Computed values

In₆P₅As [No. 21] / PET-OMat-S (machine-learned potential) / unit cell volume (Z = 2) 647.0 Å³
Bi₂Pb₂Te₂Se₂S [No. 164] / HSE06+D3 / unit cell volume 259.2 Å³ / number of atoms in the cell 9